Task: estimate the HSE06 result for ordered Ba₀.₇₅Sr₀.₂₅O [Pm-3m].
Answer: conventional cell volume 161.9 Å³ and number of atoms in the cell 8

Task: estimate the r²SCAN result for Na₅InO₄ [Pmmn].
Answer: conventional cell volume 304.1 Å³ and number of formula units Z 2